Computed values

When Zr2InAl (Cmmm, No. 65) is calculated with r2SCAN, the energy of formation is -0.4 eV/atom.

When Hf2ZrS6 (Cm, No. 8) is calculated with PET-MAD-S 1.6 (machine-learned potential), the energy of formation is -1.8 eV/atom.

When Nb3Se2 (I4/mmm, No. 139) is calculated with vdW-DF3-opt2, the energy of formation is -0.6 eV/atom.

When NiCu2In (P4/mmm, No. 123) is calculated with r2SCAN, the energy of formation is 0.0 eV/atom.

When VMoO5 (P4/n) is calculated with PBE+U, the energy of formation is -2.2 eV/atom.

We ran r2SCAN+rVV10 on InAlN2 (Pmc2_1, No. 26) and found that its energy of formation is -0.9 eV/atom.

When Hf2Fe3Ir (R-3m, No. 166) is calculated with r2SCAN, the energy of formation is -0.5 eV/atom.

When Al3Ge (Pm-3m, No. 221) is calculated with PBEsol+D3(BJ), the energy of formation is 0.1 eV/atom.

When TaV5Cr2 (I4/mmm, No. 139) is calculated with AM05 (remark: doubtful: it includes the strain energy of another functional's geometry), the energy of formation is 0.0 eV/atom.

We ran MACE-MPA-0 (machine-learned potential) on Hf4C2TeSe (R3m, No. 160) (m/n superlattice, m = 1, n = 1) and found that its energy of formation is -1.0 eV/atom.

We ran MS1 on MnFe2Si3 (Cmmm, No. 65) (remark: doubtful: it includes the strain energy of another functional's geometry) and found that its energy of formation is -0.2 eV/atom.

We ran r2SCAN on MgZnMo2N4 (R3m, No. 160) and found that its energy of formation is -0.7 eV/atom.